Simulation summary

orthorhombic BeZnSeTe (No. 25), +1.5% axial strain in the [001] direction | DFT (r2SCAN) | energy relative to the unstrained cell 1.041 meV/atom | uniaxial stress, positive in tension 1.022 GPa
In4GaN5 (I-4), +1.2% biaxial strain in the (001) plane | r²SCAN+D4 | energy relative to the unstrained cell 2.009 meV/atom | mean in-plane stress, positive in tension 1.819 GPa